Simulation summary

| Compound | Symmetry | Method | Result |
|---|---|---|---|
| NiSi2 | Fm-3m | PBEsol | conventional cell volume 156.6 Å³; number of formula units Z 4 |
| hexagonal YAlO3 | P63/mmc | PET-MAD-S 1.6 (machine-learned potential) | volume of the unit cell (10 atoms) 117.6 Å³ |
| wurtzite ZnS | P6_3mc | LDA | cell volume V (4 atoms) 74.19 Å³; volume per atom 18.55 Å³ |
| tetragonal strontium lutetium antimonide SrLuSb | I4/mmm | r²SCAN | volume of the unit cell (Z = 4) 383.8 Å³ |